Task: estimate the r2SCAN + spin-orbit coupling result for Tl<sub>2</sub>(IO<sub>3</sub>)<sub>3</sub> in P-1, triclinic.
Answer: valence spin splitting 0.00 meV, valence spin splitting coefficient α 0.00 eV Å, conduction spin splitting 0.00 meV and conduction spin splitting coefficient α 0.00 eV Å